Simulation summary

According to PBE, Co1 Eu2 Ga7 [Amm2] has a D_calc of 7.16 g/cm³, an energy above the lowest-energy combination of other phases of 9 meV per atom, an E_coh per atom of 3.17 eV per atom and a DOS at the Fermi level of 0.70 per eV per atom.

At the r2SCAN+rVV10 level, Au1 Li1 Sn1 [P63/mmc] shows a hyperbolic window width ΔE of 0.00 eV, a chroma C* of 1, a CIELAB lightness of 86, an a* (redness/greenness) of 0.00, a b* component in CIE L*a*b* color space of 1 and a plasma energy (minimum over polarisation directions) of 5.68 eV.